Crystal; Symmetry; Method; Magnetisation μ0M in r2SCAN [T]
hexagonal CsO3Os; P63/mmc, hexagonal; r2SCAN; 0.00